DFT results

| Crystal | Space group | System | Method | Remark | Result |
|---|---|---|---|---|---|
| CsTl2F7 | Cmmm, No. 65 | - | r2SCAN shifted to the HSE06 gap | - | long-wavelength limit of the optical refractive index n∞ 1.62; high-frequency relative permittivity 2.61; real part of the complex refractive index at 589 nm 1.64; birefringence in the long-wavelength limit 0.024; birefringence Δn at 589 nm 0.028; Abbe number (νd) 34 |
| Ba2Eu3Si7 | P-62m | - | r²SCAN | - | per-atom electron population of the occupied Si(3p) states 3.0; mean energy of the filled silicon 3p states measured from the Fermi level -3.01 eV |
| Pt(100)/BeO(10-10), fit 4 | - | - | r2SCAN+rVV10 with HSE06 band edges | this method failed a lab check: a barrier's change between two metals on one substrate | barrier height ΦBn 5.73 eV; barrier height ΦBp 3.86 eV |
| CrNiRhIr | Pmm2, No. 25 | - | r²SCAN | - | Cr-projected spin moment magnitude from a calculation with spin-orbit coupling 2.24 μ_B; Ni-projected spin moment magnitude from a calculation with spin-orbit coupling 0.85 μ_B; Rh-projected spin moment magnitude from a calculation with spin-orbit coupling 0.46 μ_B; Ir-projected spin moment magnitude from a calculation with spin-orbit coupling 0.45 μ_B; total ms (with SOC) 0.64 μB per formula unit |
| C12H6N2O2S | P21/c, No. 14 | - | rVV10 | - | calculated VBM–CBM gap 1.94 eV |
| HfBi | P4/nmm, No. 129 | - | r2SCAN+D4 | - | shear modulus 21 GPa; modulus of elasticity in tension 53 GPa |
| K2TcFCl5 | I4mm, No. 107 | - | GGA-PBEsol | without LO-TO splitting | top zone-centre optical mode 541 cm^-1 |
| YSi contact to Si(111), with segregated Sc | - | - | r²SCAN | - | interface energy 0.25 J/m^2 |
| Y2BiSbO6 | R3, No. 146 | - | r²SCAN | doubtful | average volume per atom 17.4 Å^3/atom |
| Tl2LaInCl6 | P21/c | - | r2SCAN+rVV10 | - | calculated minimum direct band gap with spin-orbit coupling 3.11 eV |
| Ba2Cu2FeF12 | P-1, No. 2 | - | r2SCAN+U | - | Cu NQCC (absolute value) 57.5 MHz; maximum copper nuclear quadrupole resonance (NQR) frequency 28.9 MHz; zz component of the Fe electric-field-gradient tensor in its principal axis system -5.12 ×10²¹ V/m²; η of the EFG at Fe 0.18 |
| In2AlSb3 | I-4m2, No. 119 | Sb self-interstitial (Sb_i), growth conditions most conducive to defect formation | r2SCAN+rVV10 with HSE06 band edges | - | formation energy in the +3 charge state with the Fermi level at the valence band maximum 2.42 eV; formation energy in the +2 charge state with the Fermi level at the valence band maximum 2.42 eV; formation energy in the +1 charge state with the Fermi level at the valence band maximum 2.47 eV; formation energy in the 0 charge state with the Fermi level at the valence band maximum 2.66 eV; formation energy in the -1 charge state with the Fermi level at the valence band maximum 3.41 eV; formation energy in the -2 charge state with the Fermi level at the valence band maximum 5.11 eV |
| alpha-Co2P2O7 | - | for T = 600 K | r2SCAN+U | - | lattice component of thermal conductivity (κl) 2.2 W m-1 K-1; kL (no isotope scattering) 2.2 W m-1 K-1; lattice thermal conductivity κL for 100 nm grains 1.9 W m-1 K-1; phononic thermal diffusivity 0.67 mm²/s; constant-volume volumetric heat capacity ρc_v 3.24 MJ/(m³ K); mode-heat-capacity-weighted average anharmonic linewidth as a percentage of frequency 4.6 |
| Ho3Pt | Pnma | - | r²SCAN | - | average volume per atom 26.8 Å^3/atom |
| Cr2MoMn | R-3m, No. 166 | - | GGA-PBEsol | doubtful | bulk modulus B0 213 GPa |
| SrPb3S4 | R-3m | - | GGA-PBEsol | - | calculated minimum vertical band gap 0.768 eV |